Computed values

At the r2SCAN level, TiTaSi2As2 in P4mm shows a PDOS(E<sub>F</sub>) of titanium 3d orbitals per eV per atom of Ti of 0.61, a PDOS(E<sub>F</sub>) of tantalum 5d orbitals per eV per atom of Ta of 0.44, a PDOS(E<sub>F</sub>) of silicon 3p orbitals per eV per atom of Si of 0.099, a PDOS(E<sub>F</sub>) of arsenic 4s orbitals per eV per atom of As of 0.019 and a PDOS(E<sub>F</sub>) of arsenic 4p orbitals per eV per atom of As of 0.16. According to an estimate of Ce³⁺'s light (r2SCAN+U ΔSCF and a learned potential's force constants), orthorhombic LaP<sub>3</sub>O<sub>9</sub> in C222<sub>1</sub> has a predicted Stokes shift ΔS of the Ce³⁺ activator of 0.10 eV and an estimated bandwidth of each component of the Ce³⁺ emission doublet at 300 K of 132 meV. According to r2SCAN, monoclinic ordered CaSe<sub>0.25</sub>S<sub>0.75</sub> in P2/c has a stiffness coefficient c<sub>46</sub> of 9.2 GPa. At the r2SCAN+rVV10 level, P63/mmc Ti2AlN(0001) on P63/mmc LiO(0001) shows a shortest distance across the interface of 2.01 Å and an interface dipole Δ of 1.99 eV. According to r2SCAN, triclinic SrCd<sub>2</sub>ZnF<sub>8</sub> in P-1 has a VB1–VB2 splitting of 0.19 eV. According to r2SCAN, amorphous Zr56Ni36Mo8 (remark: a learned potential made the glass) has a mass density (ρ) of 7.442 g/cm^3, an average atomic coordination of 12.27, a mean bond distance of 2.948 Å and a formation energy relative to the pure elements of -0.183 eV per atom. At the Boltzmann equation in PET-MAD, on a structure that the potential relaxed and DFT didn't level, rhombohedral AlAsO<sub>3</sub> in R-3 (temperature: 300) shows a direction-averaged lattice thermal conductivity at 300 K from the phonon BTE with a machine-learning interatomic potential of 25.43 W/(m·K), an average lattice thermal conductivity without isotope scattering at 300 K from the Boltzmann transport equation with a machine-learned interatomic potential of 25.44 W/(m·K), a mean ratio of phonon linewidth to phonon frequency at 300 K from the Boltzmann equation with MLIP force constants of 0.94 %, a wave-like tunneling fraction of κ<sub>L</sub> at 300 K from the Boltzmann transport equation with a machine learning potential of 1.25 %, a τ<sub>4ph</sub>⁻¹/τ<sub>tot</sub>⁻¹ for heat-carrying phonons at T = 300 K (machine-learned potential, Boltzmann equation) of 1.8 % and a κ-weighted median phonon MFP (MLIP, BTE, 300 K) of 102.0 nm. At the r2SCAN+rVV10 with HSE06 band edges level, the KCl(100)/La<sub>2</sub>O<sub>2</sub>S(01-11) heterojunction shows a valence band offset E<sub>v</sub>(film) − E<sub>v</sub>(substrate) of -2.00 eV and a conduction band offset E<sub>c</sub>(film) − E<sub>c</sub>(substrate) of 0.511 eV.